First-principles data

When Pd2PtBi (Pmma) is calculated with DFT-r2SCAN, the formation energy from the elements is -0.17 eV atom⁻¹.
When intermetallic Mg$_{8}$Ni (I4/mmm) is calculated with DFT-r2SCAN, the minimum Mg–Ni interatomic distance is 2.75 angstrom and the nearest-neighbour Mg–Mg distance is 2.98 angstrom.
When EuCuOSe (P4/nmm) is calculated with DFT-r2SCAN (remark: metallic, and in good metals electrons carry most of the heat), the ratio of bulk modulus to shear modulus is 1.93, the speed of sound (longitudinal) is 3.72 km s⁻¹, the shear wave velocity is 2.06 km s⁻¹, the average acoustic velocity is 2.29 km s⁻¹, the Debye temp. is 263 K and the κ$_{min}$ is 0.64 W/m-K.
We ran DFT-r2SCAN on Ti3CSb (Cmcm) and found that its per-atom electron population of the occupied Sb(5p) states is 3.7 and its barycentre of the filled part of the Sb 5p band referenced to the Fermi energy is -3.95 eV.
We ran DFT-r2SCAN on EuTiO3 (Pm-3m) and found that its electronic density of states at the Fermi level N(E$_{F}$) is 0.26 per eV per atom.
We ran DFT-r2SCAN on copper magnesium oxide (CuMg$_{2}$O$_{3}$) (C2/m) (temperature: 600 K) and found that its κ$_{L}$ along a in a single 100 nm grain is 5.5 W/m-K, its intragranular κ$_{lat}$ along the b axis (grain size 100 nm) is 5.8 W/m-K and its lattice thermal conductivity κ$_{L}$ of an individual 100 nm crystallite along the c axis is 5.3 W/m-K.
We ran r2SCAN with spin–orbit coupling on electrons in Cd2Si2As3P (C2) and found that its peak thermoelectric power factor per relaxation time at room temperature for a thermopower magnitude of 100 μV/K or more is 4.1 ×10¹⁰ W/(m K² s) and its peak thermoelectric power factor per relaxation time at 600 K for a thermopower magnitude of 100 μV/K or more is 50 ×10¹⁰ W/(m K² s).
When intermetallic YScRh (P$\bar{6}$2m) is calculated with DFT-r2SCAN, the real part of the relative permittivity at 633 nm is 4.0 and the absorptive part ε$_{2}$ of the complex permittivity for 633 nm light is 13.
When SiC (P63mc) is measured, the static permittivity is 10 (4H, 298 K, undoped). When 4H-silicon carbide (P6$_{3}$mc) is calculated with DFT-r2SCAN, the static relative permittivity is 10.0.
When Hf2NPb (No. 194) is calculated with DFT-PBEsol, the formation energy from the elements is -0.98 eV atom⁻¹.
We ran DFT-r2SCAN on Ca2AmSbO6 (Pc) and found that its hole mass 4° off the a-axis is 22 m_0 and its m* of holes at 4° from the normal to (001) is 36 m_0.
When TiV2O4 (Fd-3m) (at 600 K) is calculated with r2SCAN+U, the cubic anharmonicity of the forces at classical thermal amplitudes as a percentage of the harmonic term is 25, the percentage of the inverse lifetime of heat-carrying phonons due to four-phonon collisions is 14 and the coherence contribution to lattice thermal conductivity in percent is 6.
We ran DFT-r2SCAN on PuNi3-type GdFe$_{3}$ (R$\bar{3}$m) and found that its unscreened free-electron (Drude) plasma energy is 2.73 eV, its minimum unscreened ħω_p over polarizations is 2.41 eV, its energy of the lowest-lying plasmon is 8.61 eV, its LSPR quality factor −ε′/ε″ (λ = 633 nm) is 0.04, its solar absorptance of an opaque sample is 43 % and its visible light transmittance of a 10 nm film is 22 %.
We ran r2SCAN with spin–orbit coupling on holes in HfTiO4 (P1) and found that its peak thermoelectric power factor per relaxation time at room temperature is 11 ×10¹⁰ W/(m K² s), its peak thermoelectric power factor per relaxation time at 600 K is 23 ×10¹⁰ W/(m K² s) and its peak thermoelectric power factor per relaxation time at 900 K is 29 ×10¹⁰ W/(m K² s).
We ran DFT-r2SCAN on strontium tungsten oxide (Sr$_{3}$W$_{2}$O$_{9}$) (C2/c) and found that its hull distance is 20 meV/atom, its cohesive energy is 6.27 eV atom⁻¹, its density is 7.10 g/cm3 and its formation enthalpy with spin-orbit coupling is -2.908 eV atom⁻¹.
When Mn$_{3}$V$_{2}$Si$_{3}$O$_{12}$ (P$\bar{1}$) is calculated with r2SCAN+U, the m$_{e}$* (DOS) is 6.7 m_0, the CB effective density of states at room temperature is 4.3e+20 cm⁻³, the gap to the next-higher conduction band in the same spin channel is 0.00 eV, the spin splitting between the conduction band edges is 1.28 eV, the effective mass of holes is 6.2 m_0 and the density-of-states mass m$_{d}$* for holes is 2.9 m_0.